LaCePt2In6 (space group Amm2) was studied in DFT (LDA) (remark: another spin order may be lower), where its magnetic moment per formula unit equals 0.73 μB.